With DFT (PBE), we obtain for Cu₃NbSe₃S (R3m) a unit-cell volume (hexagonal axes) of 549.6 Å³ and a number of atoms in the cell of 24.
With DFT (r2SCAN), we obtain for Re₂N (P3̄1m) a unit cell volume of 106.4 Å³ and a number of formula units Z of 3.
With DFT (r2SCAN), we obtain for Y₃BCl₃ (I4₁32) a unit cell volume (Z = 8) of 1288 Å³.
With r2SCAN+U, we obtain for La₂MnO₅ (P2₁/c) a cell volume of 402.2 Å³ and a number of formula units Z of 4.
Calculations on TaZrW2C4 (P2/m) with r2SCAN+SOC yield a unit cell volume of 88.66 Å³ and a number of atoms in the cell of 8.
Calculations on Ti₅Co₂ (C2/c) with DFT (PBEsol) yield a volume of the unit cell (Z = 4) of 413.3 Å³.
With SevenNet-l3i5 (machine-learned potential), we obtain for Sc₂InAl₃N₆ (Pm) a cell volume V of 122.9 Å³ and a number of formula units Z of 1.
Calculations on Sc3Ni2Ir (P-3m1) with DFT (r2SCAN) yield a unit cell volume of 192.1 Å³, a number of atoms in the cell of 12 and a volume per atom of 16.01 Å³.